Crystal  Space group  Functional  Remark  Result
potassium fluoride  P63/mmc, #194  DFT (r2SCAN)  -  unit cell volume (4 atoms) 74.64 Å³; volume per atom 18.66 Å³
Ba2NiSi3  Pmm2, #25  r2SCAN+rVV10  -  unit cell volume 146.1 Å³; number of atoms in the cell 6
nickel(III) phosphate  I41md, #109  PET-OMat-S (machine-learned potential)  -  volume of the unit cell 218.5 Å³; number of atoms in the cell 24; volume per atom 9.105 Å³
Ti2N2ICl  Pmmn, #59  DFT (r2SCAN)  -  volume of the conventional unit cell 233.5 Å³; number of formula units Z 2
Ta2Nb2GeSi  P4mm, #99  r2SCAN-L  -  unit-cell volume (6 atoms) 100.8 Å³; volume per atom 16.80 Å³
KFeF3  Pm-3m  DFT (r2SCAN)  not the ground state  unit cell volume 68.76 Å³; number of atoms in the cell 5; volume per atom 13.75 Å³
orthorhombic lanthanum yttrium oxide  -  r2SCAN+rVV10  -  unit cell volume 302.8 Å³; number of atoms in the cell 20
Zn2WO5  Pc, #7  DFT (r2SCAN)  -  unit cell volume 384.3 Å³; number of atoms in the cell 32
BaAgCuSb2  P4/nmm, #129  hybrid DFT (HSE06)  -  volume of the unit cell 253.2 Å³; number of atoms in the cell 10; volume per atom 25.32 Å³
BaMg2O3  Immm, #71  WC  -  cell volume V (12 atoms) 160.3 Å³
RbCuZrS3  Cmcm, #63  r2SCANh  -  volume of the conventional unit cell (Z = 4) 544.8 Å³
Hf5ZrO3  R3  MS-B86bl  -  volume of the unit cell (hexagonal axes, 27 atoms) 415.2 Å³; volume per atom 15.38 Å³
C20H16Cl4Cu4As4  P-1, #2  rVV10  -  cell volume (Z = 1) 621.1 Å³
YAg  R-3m, #166  DFT (LDA)  -  cell volume (hexagonal axes) 132.7 Å³; number of atoms in the cell 6; volume per atom 22.11 Å³
Ag5BiO4  P21/c  DFT (r2SCAN)  -  unit cell volume 659.2 Å³; number of formula units Z 4
BeInPO4  Pna21, #33  r2SCAN+rVV10  -  volume of the conventional unit cell (28 atoms) 350.8 Å³; volume per atom 12.53 Å³